r2SCAN+rVV10 run on AgCuAl₂Te₄ in I4̄, #82, (101)-oriented surface, outermost layer Te, subsurface Al and, on the other side, outermost layer Cu, subsurface Te finished: mean surface energy = 0.49 J/m², mean tensile surface stress averaged over directions = 0.2 N/m
r2SCAN + SOC run on tellurium dioxide in P1̄, #2, negative charge carriers (e⁻) finished: Seebeck coefficient at 600 K (doping 1e+18 per cm³) = -670 μV/K, Seebeck coefficient at 600 K (doping 1e+19 per cm³) = -473 μV/K, Seebeck coefficient at 600 K (doping 1e+20 per cm³) = -282 μV/K, Seebeck coefficient at 600 K (doping 1e+21 per cm³) = -120 μV/K
DFT (r2SCAN) run on Fe₅Co₂ in I4/mmm, #139 finished: states at the Fermi level per eV per atom of its element (Fe 3d) = 0.32, states at the Fermi level per eV per atom of its element (Co 3d) = 0.13
r2SCAN+rVV10 run on RbKTe₂ in P6̄2m, #189 finished: energy above hull = 37 meV/atom, cohesive energy = 2.68 eV/atom, density = 3.55 g/cm³, formation energy with spin-orbit coupling = -0.982 eV/atom
DFT (r2SCAN) run on CrP in Pnma finished: rms displacement along one axis at 0 K (Cr) = 0.039 Å, rms displacement along one axis at 0 K (P) = 0.045 Å
DFT (r2SCAN) run on Sr₄O₃F₂ in C2/m, #12 finished: bulk over shear modulus = 2.13, longitudinal sound speed = 5.09 km/s, transverse sound speed = 2.74 km/s, mean sound speed = 3.05 km/s, Debye temperature = 341 K, minimum lattice thermal conductivity = 0.83 W/(m K)
hybrid DFT (HSE06) run on SrScAgSeTe₂ in Cmcm, #63, neutral Ag antisite on the Se site, simulation box of 36 atoms finished: theoretical widest gap near the Fermi level = 1.371 eV, theoretical gap between filled and empty levels = 0.000 eV
DFT (r2SCAN) run on NaLaSiS4 in P21 finished: energy above hull = 0.0 meV/atom, cohesive energy = 4.69 eV/atom, density = 3.12 g/cm³
DFT (PBEsol) run on Cd₃Zn₂SeTe₄ in R3m, #160 finished: lowest optical phonon at the zone centre (negative if imaginary) = 22.85 cm⁻¹, mean lattice thermal conductivity at 300 K = 4.701 W/(m K), lattice thermal conductivity across the c axis at 300 K = 4.867 W/(m K), mean lattice thermal conductivity at 300 K with a single isotope of each element = 4.797 W/(m K)
DFT (r2SCAN) run on Hf₃NbO₈ in Cmmm, #65, under uniaxial strain of +4.5% in the [010] direction finished: longest distance from Nb to its first shell of neighbours = 2.195 Å, mean transverse strain = -0.820 %
r2SCAN+rVV10 run on Cs₂RbOF in Cmcm, #63 finished: distance to the next valence band = 0.00 eV
r2SCAN+rVV10 run on glassy S₂₃Sb₁₂Si₁₆Te₄₉ (remark: a learned potential made the glass) finished: density = 4.390 g/cm³, Young's modulus = 15.811 GPa, mean coordination = 2.500, mean bond length = 2.537 Å, formation energy = -0.173 eV/atom
hybrid DFT (HSE06) run on Sr2BeO3 in C2/c finished: theoretical band gap = 5.20 eV
PET-OMAD-S (machine-learned potential) run on In₃Al₅P₆As₂ in R3m, #160 finished: volume = 22.8 Å³/atom
hybrid DFT (HSE06) run on C₄H₁₆B₂N₂ in P1̄, #2 finished: theoretical band gap = 6.87 eV
r2SCAN+rVV10 run on ThHBr₂ in R3m, #160 finished: net magnetic moment = 0.00 μB/atom
vdW-DF2 run on Sc₃BiSeTe₅ in Cm, #8, +2% (100) biaxial strain finished: volume = 34.9 Å³/atom
DFT (r2SCAN) run on YbCu₄Ga₈ in I4/mmm, #139 finished: bulk modulus = 97 GPa
DFT (PBEsol) run on HfPd2Sn, (110) film, about 9 Å thick, with Ti for the outermost Hf finished: mean distance to the nearest neighbour = 2.686 Å, height between the outermost atoms = 7.114 Å, distance from a replaced site to the nearest atom of the rest of the film = 2.608 Å
DFT (r2SCAN) run on CoNi₅ in Cmmm, #65 finished: mean Bader basin volume (Co) = 10.2 Å³, mean Bader basin volume (Ni) = 10.6 Å³
DFT (r2SCAN) run on Cs₃RuF₆ in C2/m, #12 finished: nearest neighbours (Ru–F) = 2.00 Å, nearest neighbours (Cs–F) = 2.84 Å
SevenNet-0+D3(BJ) (machine-learned potential) run on Li2SnO3 in Cmmm finished: lowest optical phonon at the zone centre (negative if imaginary) = 211.2 cm⁻¹
DFT (r2SCAN) run on Hf₃Ni in Pm3̄n, #223 finished: field gradient Vzz (Hf) = 37.7 ×10²¹ V/m², field gradient's asymmetry (Hf) = 0.00, quadrupole coupling size (Hf) = 3071 MHz, highest NQR line (Hf) = 658 MHz, field gradient Vzz (Ni) = 0.00 ×10²¹ V/m²
DFT (r2SCAN) run on calcium metatantalate in Fm3̄m, #225 finished: nearest neighbours (Ta–O) = 1.97 Å, nearest neighbours (Ca–O) = 2.78 Å